DFT results

compound; space group; system; theory; electronic heat capacity coefficient γ [mJ/(mol K²)]
TiTaGe; I4/mmm; (001) surface, 7.1 Å film; PBEsol+DMFT; 7.437